Computed values

| compound | symmetry | method | remark | result |
|---|---|---|---|---|
| rhombohedral Mn2Te3 | R-3c, #167 | WC | - | net magnetic moment 0.00 μB/formula unit |
| hexagonal LaFe3Sn2 | P6/mmm, #191 | WC | another spin order may be lower | net magnetic moment 6.05 μB per formula unit |
| KNiBr3 | Pnma | r²SCAN+U+rVV10 | - | magnetic moment 0.00 μB per formula unit |
| NiAs-type CrTe | - | PBEsol | - | net magnetic moment per f.u. 3.83 μ_B |
| TiWRuCo | P4mm | LDA (VWN) | - | magnetic moment per formula unit 0.35 μB |
| RbCuScN2 | P-4m2 | r²SCAN | another spin order may be lower | net magnetic moment 0.95 μB/formula unit |
| orthorhombic Sr3Ir | Cmcm, #63 | rev-vdW-DF2 | - | magnetic moment 0.00 μB/formula unit |
| NiPd2 | I4/mmm | r²SCAN | - | magnetic moment 1.61 μB/formula unit |
| orthorhombic Sr2Ta2O7 | Imma, #74 | r²SCAN | - | total magnetic moment 0.00 μB/formula unit |
| rhombohedral SnBi2 | R-3m, #166 | r²SCAN | - | net magnetic moment 0.00 μB/formula unit |
| trigonal SrNpVO6 | P312, #149 | r²SCAN+U | - | net magnetic moment 2.00 μB/formula unit |
| rhombohedral Cs9K3B24O40Br4 | R3m, #160 | PBE0 | - | magnetic moment per formula unit 0.00 μB |
| monoclinic CoNi4Cu | Cm, #8 | rSCAN | another spin order may be lower | total magnetization 4.51 μB per formula unit |
| tetragonal Ti4N5 | I4/m, #87 | r²SCAN+rVV10 | - | net moment per formula unit 0.00 μB |
| monoclinic Fe2PdMn2Co4 | C2/m, #12 | PBEsol | doubtful; another spin order may be lower | total magnetization 4.85 μB per formula unit |
| TaMnB2 | Pnma | r²SCAN | - | total magnetic moment 0.00 μB/formula unit |